{"formula": "Na3Np3HfS8", "sg": "#166", "xc": "r2SCAN", "μ0M [T]": 0.38}
{"formula": "Tl3Sc2VSe6", "sg": "C2/m", "xc": "r²SCAN+rVV10", "μ0M [T]": 0.080, "degree of spin polarisation at the Fermi energy [%]": 76}
{"formula": "La12Ag5In", "sg": "Immm", "xc": "r2SCAN", "μ0M [T]": 0.025, "degree of spin polarisation at the Fermi energy [%]": 0.0}
{"formula": "Hf2Mn3Ni", "sg": "#166", "xc": "r2SCAN", "μ0M [T]": 0.97, "degree of spin polarisation at the Fermi energy [%]": -8}